Computed values

We ran r2SCAN on Tc2NaCs3O8 (space group C2/m, no. 12) and found that its energy above hull is 14 meV/atom, its cohesive energy is 4.58 eV/atom and its density is 4.38 g/cm³.
When GaCsO2 (space group Pbca, no. 61) is calculated with r2SCAN, the energy above hull is 12 meV/atom, the cohesive energy is 4.28 eV/atom and the density is 5.48 g/cm³.
We ran r2SCAN on AuYb3O6 (space group P-1, no. 2) and found that its energy above hull is 0.0 meV/atom, its cohesive energy is 5.34 eV/atom, its density is 10.39 g/cm³ and its formation energy with spin-orbit coupling is -2.729 eV/atom.
When Ba6Se5S (space group C2/m) is calculated with r2SCAN+rVV10, the energy above hull is 3 meV/atom, the cohesive energy is 4.90 eV/atom and the density is 4.88 g/cm³.
When NiMgCaH4 (space group P213, no. 198) is calculated with r2SCAN, the energy above hull is 0.0 meV/atom, the cohesive energy is 3.02 eV/atom and the density is 2.81 g/cm³.
When SmLiFr2I6 (space group Fm-3m, no. 225) is calculated with r2SCAN+rVV10 (remark: 4f levels left out), the energy above hull is 0.0 meV/atom, the density is 5.27 g/cm³ and the formation energy with spin-orbit coupling is -1.638 eV/atom.
When RhBaF5 (space group C2/c, no. 15) is calculated with r2SCAN, the energy above hull is 118 meV/atom, the cohesive energy is 4.49 eV/atom and the density is 4.39 g/cm³.
When Fr2MgTe2 (space group Ibam) is calculated with r2SCAN+rVV10, the energy above hull is 0.0 meV/atom, the density is 5.25 g/cm³ and the formation energy with spin-orbit coupling is -1.234 eV/atom.
We ran r2SCAN on Be2CuBaF8 (space group C2/m, no. 12) and found that its energy above hull is 43 meV/atom, its cohesive energy is 4.97 eV/atom and its density is 3.86 g/cm³.
We ran r2SCAN on Ga7S10 (space group R32, no. 155) and found that its energy above hull is 5 meV/atom, its cohesive energy is 3.71 eV/atom and its density is 3.49 g/cm³.
When Cs2CaNiCl6 (space group R-3m) is calculated with r2SCAN+U+rVV10, the energy above hull is 24 meV/atom and the density is 3.44 g/cm³.
We ran r2SCAN on Sn4TiO10 (space group P-1, no. 2) and found that its energy above hull is 21 meV/atom, its cohesive energy is 5.21 eV/atom, its density is 6.43 g/cm³ and its formation energy with spin-orbit coupling is -2.133 eV/atom.
When C26H36N2O10Zn (space group C2, no. 5) is calculated with r2SCAN+rVV10, the energy above hull is 132 meV/atom, the cohesive energy is 4.71 eV/atom and the density is 1.48 g/cm³.
When TlCuRuCl6 (space group P21) is calculated with r2SCAN+rVV10, the energy above hull is 47 meV/atom, the cohesive energy is 3.22 eV/atom, the density is 4.36 g/cm³ and the formation energy with spin-orbit coupling is -0.866 eV/atom.
When C2H5KN3O4PS (space group P-1, no. 2) is calculated with r2SCAN+rVV10, the energy above hull is 83 meV/atom, the cohesive energy is 4.52 eV/atom and the density is 1.95 g/cm³.
When Ba2Co(OH)6 (space group P21/c) is calculated with r2SCAN+U, the energy above hull is 0.0 meV/atom and the density is 4.53 g/cm³.
When Pu3CaRb2O12 (space group C2, no. 5) is calculated with r2SCAN, the energy above hull is 56 meV/atom, the cohesive energy is 5.18 eV/atom, the density is 5.72 g/cm³ and the formation energy with spin-orbit coupling is -2.637 eV/atom.
When HgBaRb2Cl6 (space group P21/c, no. 14) is calculated with r2SCAN+rVV10, the energy above hull is 69 meV/atom, the cohesive energy is 3.29 eV/atom, the density is 3.75 g/cm³ and the formation energy with spin-orbit coupling is -2.034 eV/atom.
When Y2BaSe4 (space group Cmcm, no. 63) is calculated with r2SCAN+rVV10, the energy above hull is 27 meV/atom, the cohesive energy is 5.40 eV/atom and the density is 5.20 g/cm³. In experiments on Y2BaSe4 (CaFe2O4 type, Pnma), the density is 5.17 g/cm³ (X-ray).
We ran r2SCAN+rVV10 on Ag3K3P2 (space group R-3m, no. 166) and found that its energy above hull is 0.0 meV/atom, its cohesive energy is 2.81 eV/atom and its density is 4.06 g/cm³.
We ran r2SCAN+rVV10 on C20H18 (space group C2, no. 5) and found that its energy above hull is 155 meV/atom, its cohesive energy is 5.16 eV/atom and its density is 1.30 g/cm³.
When CeRbSeS (space group R3m, no. 160) is calculated with r2SCAN+rVV10, the energy above hull is 4 meV/atom, the cohesive energy is 4.81 eV/atom and the density is 4.48 g/cm³.
When NpCr2Rb2S6 (space group C2/m, no. 12) is calculated with r2SCAN, the energy above hull is 0.0 meV/atom, the cohesive energy is 4.23 eV/atom, the density is 4.24 g/cm³ and the formation energy with spin-orbit coupling is -1.452 eV/atom.
When CuLaRbO3 (space group C2/m, no. 12) is calculated with r2SCAN+U, the energy above hull is 0.0 meV/atom and the density is 5.68 g/cm³.
When elpasolite EuKCs2F6 is calculated with r2SCAN, the energy above hull is 0.0 meV/atom, the cohesive energy is 4.35 eV/atom and the density is 4.38 g/cm³.
We ran r2SCAN on Pt4TiHf2Sb4 (space group I-42m, no. 121) and found that its energy above hull is 4 meV/atom, its cohesive energy is 5.50 eV/atom, its density is 11.28 g/cm³ and its formation energy with spin-orbit coupling is -0.918 eV/atom.
When Si2As2O7 (space group P-1, no. 2) is calculated with r2SCAN+rVV10, the energy above hull is 56 meV/atom, the cohesive energy is 5.45 eV/atom and the density is 3.36 g/cm³.
We ran r2SCAN+rVV10 on C14H9ClN2 (space group P21) and found that its energy above hull is 263 meV/atom, its cohesive energy is 5.36 eV/atom and its density is 1.53 g/cm³.
We ran r2SCAN+rVV10 on C4H18Cl3GdN6O8 (space group C2/c, no. 15) and found that its energy above hull is 38 meV/atom, its cohesive energy is 4.31 eV/atom and its density is 2.18 g/cm³.
When PbGeP2O8 (space group C2/c, no. 15) is calculated with r2SCAN, the energy above hull is 0.0 meV/atom, the cohesive energy is 5.16 eV/atom, the density is 5.16 g/cm³ and the formation energy with spin-orbit coupling is -2.110 eV/atom.
When C28H40O2 (space group P-1, no. 2) is calculated with r2SCAN+rVV10, the energy above hull is 113 meV/atom, the cohesive energy is 4.64 eV/atom and the density is 1.17 g/cm³.
When GaCdIO6 (space group P-31c, no. 163) is calculated with r2SCAN, the energy above hull is 0.0 meV/atom, the cohesive energy is 3.55 eV/atom, the density is 6.17 g/cm³ and the formation energy with spin-orbit coupling is -1.067 eV/atom.